Simulation summary

* Ac2CoO6Zn [Fm-3m, No. 225]: r²SCAN+U magnetic moment 0.00 μB per formula unit
* AlInS4Si [I222, No. 23]: r2SCAN magnetic moment 0.00 μB per formula unit
* TiCrSe3 [R3c]: PBE (remark: another spin order may be lower) magnetic moment 2.32 μB per formula unit
* KNaPbZn [Pmmn, No. 59]: r²SCAN+rVV10 magnetic moment 0.00 μB per formula unit
* FeNi4Pt2 [R-3m, No. 166]: PBE (remark: another spin order may be lower) magnetic moment 6.04 μB per formula unit
* BaCaSn2 [Amm2, No. 38]: r2SCAN magnetic moment 0.00 μB per formula unit
* FOTi [P4/mmm, No. 123]: r²SCAN+rVV10 (remark: the magnetic order is undecided) magnetic moment 0.00 μB per formula unit
* Mg2N2Sr [P-3m1, No. 164]: optB86b-vdW magnetic moment 0.00 μB per formula unit
* Ce2O2S [P-3m1, No. 164]: HSE06 magnetic moment 2.0 μB per formula unit
* FRhTe [P63/mmc, No. 194]: r²SCAN+rVV10 magnetic moment 0.00 μB per formula unit
* SbTe3Y2 [P-4m2, No. 115]: r²SCAN+rVV10 magnetic moment 0.00 μB per formula unit
* FeOF [Pmn21]: r2SCAN magnetic moment 0.00 μB per formula unit
* H2HfS [P-3m1, No. 164]: r²SCAN+rVV10 magnetic moment 0.00 μB per formula unit
* ZnSnF4 [Pnna]: r2SCAN magnetic moment 0.00 μB per formula unit
* ScSe2 [Pnma, No. 62]: r2SCAN magnetic moment 0.00 μB per formula unit
* CsO4PbTl [P2/m, No. 10]: r²SCAN+rVV10 magnetic moment 0.00 μB per formula unit
* B6MoNbTi [R3m, No. 160]: r2SCAN magnetic moment 0.00 μB per formula unit
* Au3Hf [Pmmn, No. 59]: r2SCAN magnetic moment 0.00 μB per formula unit
* MgPo [F-43m, No. 216]: r²SCAN+rVV10 magnetic moment 0.00 μB per formula unit
* BrNO3 [Pnma, No. 62]: r²SCAN+rVV10 magnetic moment 0.00 μB per formula unit
* BaRu2O6 [F222]: r²SCAN+rVV10 magnetic moment 0.00 μB per formula unit
* VCr4Al [P4/mmm]: PBEsol magnetic moment 1.44 μB per formula unit
* Sr2SbVO6 [P4/mmm]: revPBE (remark: another spin order may be lower) magnetic moment 1.61 μB per formula unit
* BaO6Ta2 [P-31m, No. 162]: HSEsol magnetic moment 0.00 μB per formula unit
* FeNi [R-3m, No. 166]: SCAN magnetic moment 3.49 μB per formula unit
* EuAgAs [P63/mmc]: r2SCAN magnetic moment 7.00 μB per formula unit
* O2V [Pnma, No. 62]: PBEsol magnetic moment 1.00 μB per formula unit
* Ag2HoSi2 [I4/mmm, No. 139]: r2SCAN (remark: 4f moments left out) magnetic moment 0.00 μB per formula unit
* ClIN2Ti2 [P21/m, No. 11]: rev-vdW-DF2 magnetic moment 0.00 μB per formula unit
* BaCa2PbH2 [P-3m1]: r2SCAN magnetic moment 0.00 μB per formula unit
* HfN4NbTiV [P2/m, No. 10]: PBE (remark: another spin order may be lower) magnetic moment 0.97 μB per formula unit
* Hf2N3Y2 [R-3m, No. 166]: r2SCAN magnetic moment 0.00 μB per formula unit